Calculated properties

Sr3(SeO3)2I2 in C2; DFT (r2SCAN); cell volume 559.8 Å³; number of atoms in the cell 26
CaMg2Hg3O6 in C2/m; DFT-PBEsol; cell volume 345.9 Å³; number of atoms in the cell 24
AgPt2AsO4 in Immm; DFT-PBEsol; cell volume (16 atoms) 199.7 Å³
Ge4Ir6As4S9 in Cmc21; DFT-PBEsol; cell volume 1546 Å³; number of atoms in the cell 92
chalcopyrite MgSiN2 in I-42d; PET-OMat-S (machine-learned potential); cell volume (16 atoms) 173.0 Å³; volume per atom 10.81 Å³
MnNi3S4 in P-43m; DFT-PBEsol; cell volume (Z = 1) 130.0 Å³
SnSi11 in C2; GFN1-xTB (tight binding); cell volume (Z = 2) 542.3 Å³
CaN2 in I4/mmm; r2SCAN+D3(BJ); cell volume (Z = 2) 74.67 Å³
BaPuBr4 in C2/c; r2SCAN+rVV10; cell volume (24 atoms) 785.8 Å³
Sr2Ag5Zn4 in Fmmm; DFT (r2SCAN); cell volume 938.5 Å³; number of formula units Z 4
Cs3Bi in Fm-3m; PET-OMat-S (machine-learned potential); cell volume (16 atoms) 864.2 Å³; volume per atom 54.01 Å³
Y3Au3Sb4 in I-43d; DFT (r2SCAN); cell volume (40 atoms) 972.0 Å³; volume per atom 24.30 Å³
NaCaPbNbO6 in F-43m; DFT-PBEsol; cell volume 539.9 Å³; number of atoms in the cell 40
HgTe in P3_221; DFT-PBEsol; cell volume (Z = 3) 179.8 Å³
MgCuO2 in Amm2; DFT (r2SCAN); cell volume (8 atoms) 86.33 Å³; volume per atom 10.79 Å³
In3P2Sb in I-4m2; DFT (r2SCAN); cell volume 342.1 Å³; number of formula units Z 2
La3Tl in Pm-3m; r2SCAN+D3(BJ); cell volume (Z = 1) 127.0 Å³
Cs2AgScCl6 in Fm-3m; PET-OMat-S (machine-learned potential); cell volume (Z = 4) 1191 Å³; volume per atom 29.77 Å³
ErAuAg4 in F-43m; DFT-PBEsol (remark: not the ground state); cell volume 450.9 Å³; number of formula units Z 4; volume per atom 18.79 Å³
KNO3 in Pmmn; DFT-PBE; cell volume (10 atoms) 152.6 Å³
Al8As7P in Pmm2; GFN1-xTB (tight binding); cell volume 345.7 Å³; number of atoms in the cell 16
BaAs2InS4 in I222; DFT (r2SCAN); cell volume 393.8 Å³; number of formula units Z 2; volume per atom 24.61 Å³
ZrSnTe in P4/nmm; r2SCAN+rVV10; cell volume (6 atoms) 145.5 Å³
HfZrOs2 in Fm-3m; DFT (r2SCAN); cell volume 276.3 Å³; number of formula units Z 4